Simulation summary

CrPSe4 (C2/m) was studied in r²SCAN+rVV10, where its total magnetic moment equals 0.00 μB/formula unit. Within r²SCAN+rVV10, Pb2SnIF5 (Cm) is found to have a net moment per formula unit of 0.00 μB. Within r²SCAN+rVV10, ZrTi2O3 (P-62m) is found to have a net moment of 0.00 μB/formula unit. Within r²SCAN+rVV10, K3Y2PuS6 (C2/m) is found to have a total spin moment of 5.00 μB/formula unit. Within DFT (r2SCAN), Ga2TeS2 (I41md) is found to have a magnetic moment of 0.00 μB per formula unit. UFe4Al8 (I4/mmm) was studied in DFT (PBEsol), where its net moment per formula unit equals 6.12 μB. LaFeO3 (R-3c) was studied in hybrid DFT (HSE06) (remark: other calculations of this phase find no net moment), where its magnetic moment equals 5.00 μB/formula unit. Within rMS-RPBEl, Ba3CaTi4O10 (I4/mmm) (remark: another spin order may be lower) is found to have a total spin moment of 0.98 μB/formula unit. Sc2Pd2Pb (P4/mbm) was studied in DFT (PBEsol), where its total magnetic moment equals 0.00 μB per formula unit. Y3CoAl3 (Cmcm) was studied in DFT (r2SCAN), where its total spin moment equals 0.00 μB/formula unit. Within PBEsol+U, VNbO4 (Cmmm) (remark: other calculations of this phase find no net moment) is found to have a total magnetic moment of 1.99 μB/formula unit. ZrFe4As2 (P42/mnm) was studied in DFT (r2SCAN), where its net magnetic moment equals 9.85 μB per formula unit. Within DFT (r2SCAN), Li2BeF4 (Fd-3m) is found to have a magnetic moment of 0.00 μB/formula unit. AlGe3N5 (C2/m) was studied in hybrid DFT (HSE06), where its net magnetic moment equals 0.00 μB per formula unit. MgPdP (F-43m) was studied in DFT (r2SCAN), where its net moment per formula unit equals 0.00 μB. Within PBEsol+SOC, UNiSb2 (P4/nmm) (remark: not the ground state) is found to have a net moment per formula unit of 1.27 μB. Within DFT (r2SCAN), Au2HfAl (Fm-3m) is found to have a total magnetic moment of 0.00 μB per formula unit. Within r²SCAN+U, Ga2O3 (P21/m) is found to have a magnetic moment per formula unit of 0.00 μB. Within DFT (r2SCAN), Be2Ti2N3 (R-3m) is found to have a total spin moment of 0.00 μB/formula unit. Within r²SCAN+rVV10, KBeP (P4/nmm) is found to have a magnetic moment per formula unit of 0.00 μB. Within DFT (r2SCAN), Ca4ScV3O12 (Ia-3) is found to have a net magnetic moment of 2.0 μB per formula unit. CoCu (P2/m) was studied in DFT (LDA) (remark: another spin order may be lower), where its net moment per formula unit equals 1.50 μB. Within r²SCAN+U, CuNiF6 (P-1) is found to have a net magnetic moment of 1.00 μB/formula unit. Within HSEsol, Zr2BrCl3 (R3m) is found to have a total magnetic moment of 0.00 μB per formula unit. SrPdAu (Imma) was studied in DFT (r2SCAN), where its total magnetic moment per formula unit equals 0.00 μB. Within r²SCAN+rVV10, MgBe2Cl6 (P21/c) is found to have a magnetic moment per formula unit of 0.00 μB. K3OCl (R-3c) was studied in DFT (PBE), where its magnetic moment per formula unit equals 0.00 μB. Within DFT (r2SCAN), SrNi3Zn2 (Cmmm) is found to have a total magnetic moment of 0.00 μB per formula unit. La3In5O12 (Pm) was studied in r²SCANh, where its total magnetic moment equals 0.00 μB/formula unit. thortveitite-type Cu2As2O7 was studied in PBE+U (remark: other calculations of this phase find no net moment), where its total magnetic moment equals 2.00 μB per formula unit. Li2BaSnS4 (I-42m) was studied in DFT (r2SCAN), where its total spin moment per formula unit equals 0.00 μB. chalcopyrite-type ZnSiP2 was studied in DFT (r2SCAN), where its net moment per formula unit equals 0.00 μB.